At the LAK level, neutral V(O) (site 5 of 5) in coesite (silica) (space group C2/c) (24-atom supercell, O-rich conditions) (remark: doubtful: it includes the strain energy of another functional's geometry) shows a defect formation enthalpy ΔHf of 5.92 eV.